Computed values

With PBEsol+DMFT, we obtain for Co₄CuAgAl₂ [Cmmm, No. 65] (+4.5% biaxial strain in the (001) plane, other dimensions held) a γ of 169.44 mJ/(mol K²).

Calculations on the (111) face of Hf₂Ru₆C [Fm-3m, No. 225] (4.6 Å film) with PBEsol+DMFT yield a γ of 41.922 mJ/(mol K²).